Simulation summary

crystal, space group, functional, net moment μ_net not counting the erbium 4f electrons [μB per formula unit]
Rb2GdErS4, P-3m1, r²SCAN+rVV10, 0.00